{"compound": "CaZnSn2", "space_group": "P4/mmm", "method": "optB88-vdW", "volume of the conventional unit cell [Å³]": 98.26, "number of atoms in the cell": 4, "volume per atom [Å³]": 24.56}
{"compound": "Mg2Sc2N2SO", "space_group": "No. 139", "method": "HISS", "volume of the conventional unit cell [Å³]": 195.1, "number of atoms in the cell": 16, "volume per atom [Å³]": 12.19}
{"compound": "bronze-phase titanium(IV) oxide", "method": "r²SCAN+rVV10", "volume of the conventional unit cell (24 atoms) [Å³]": 283.9, "volume per atom [Å³]": 11.83}
{"compound": "Cu3Mo13", "space_group": "No. 38", "method": "DFT (r2SCAN)", "volume of the conventional unit cell [Å³]": 481.0, "number of formula units Z": 2}
{"compound": "3R graphite (carbon)", "method": "r²SCAN+rVV10", "volume of the conventional unit cell (hexagonal axes) [Å³]": 52.00, "number of atoms in the cell": 6}
{"compound": "Ge2STe", "space_group": "Cm", "method": "DFT-PBEsol", "volume of the conventional unit cell [Å³]": 180.8, "number of formula units Z": 2}
{"compound": "Zr4Ti4CuAg3", "space_group": "No. 8", "method": "DFT-PBEsol", "volume of the conventional unit cell [Å³]": 434.4, "number of atoms in the cell": 24, "volume per atom [Å³]": 18.10}
{"compound": "Mg7Pd2Ag", "space_group": "No. 156", "method": "DFT (r2SCAN)", "volume of the conventional unit cell [Å³]": 202.0, "number of atoms in the cell": 10}